tetragonal B3N2As (I-4m2, no. 119), -2.4% axial strain in the [001] direction by PBEsol → calculated Eg 0.72 eV
ScCu2Zn10 (Fmmm) by r²SCAN → calculated Eg 0.00 eV
hexagonal LaIn3 (P63/mmc, no. 194) by r²SCAN → calculated Eg 0.00 eV; vs observed: LaIn3 (AuCu3 type, Pm-3m): band gap = 0 eV (a metal, no gap)
PdNi2Al (P4/mmm), -1% uniaxial strain along [001] by HISS → calculated Eg 0.00 eV